## GaAl3N4 (C2/m), -3% biaxial strain in the (001) plane
DFT (r2SCAN) results
longest N–neighbour distance in the first coordination sphere: 2.110 Å
strain along the (001) plane normal: 1.944 %